According to optB88-vdW, rhombohedral lead molybdenum fluoride (PbMoF6) (space group #148) has a magnetic moment per formula unit of 2.0 μB. According to PBE, La3Si (space group I4/mmm) has a magnetic moment per formula unit of 0.00 μB. At the r2SCAN level, ScAsS (space group P3m1) shows a magnetic moment per formula unit of 0.00 μB. At the r2SCAN level, Li3Nb6O11 (space group P-3m1) shows a magnetic moment per formula unit of 3.0 μB.